First-principles data

| formula | symmetry | case | method | computed VBM–CBM gap [eV] |
|---|---|---|---|---|
| ZrCr6Ge6 | Amm2 | - | DFT (r2SCAN) | 0.00 |
| C2H7ClN4O5 | P2_1/c | at 2 GPa | DD-RSH-CAM | 9.19 |